Calculated properties

r2SCAN+U run on Co2P2O7 (P21/c) finished: free path beyond which half of the heat is carried at 300 K by the Boltzmann equation in r2SCAN+U = 4.3 nm, share of the heat-carrying phonons' scattering that is by four-phonon collisions at 300 K by the Boltzmann equation in r2SCAN+U = 19.6 %